DFT results

V3AsN [Cmcm] by DFT-r2SCAN -> total magnetic moment 0.00 μB per formula unit
metacinnabar (HgS) by B3LYP -> magnetic moment 0.00 μB per formula unit
tetragonal In3TlSe4 [I422, tetragonal] by DFT-r2SCAN -> magnetic moment 0.00 μB/formula unit
rhombohedral MnCu2KO6 [R-3, rhombohedral] by r2SCAN+U -> total spin moment 0.00 μB per formula unit
orthorhombic CrInS3 [Cmc21, orthorhombic] by HSE12s (remark: other calculations of this phase find no net moment) -> magnetic moment per formula unit 3.0 μB
triclinic Na3LiS2O8 [P-1, triclinic] by r2SCAN+rVV10 -> total spin moment per formula unit 0.00 μB
Y8Bi3Sb3 [C2] by r2SCAN+rVV10 -> total spin moment 5.54 μB/formula unit
orthorhombic PdCoCrSrP3 [Pnma, orthorhombic] by DFT-r2SCAN -> total magnetization 0.00 μB per formula unit
CoPt3Cu3Ni [C2] by DFT-r2SCAN (remark: another spin order may be lower) -> net magnetic moment 3.33 μB/formula unit
monoclinic PuSc2Br6 [C2/m, monoclinic] by r2SCAN+rVV10 -> magnetic moment 0.00 μB/formula unit
MoAu3 [I4/mmm] by DFT-PBEsol (remark: another spin order may be lower) -> total spin moment 0.89 μB/formula unit
MnCoSn2O6 [R3] by rSCAN (remark: not the ground state) -> total spin moment 8.0 μB/formula unit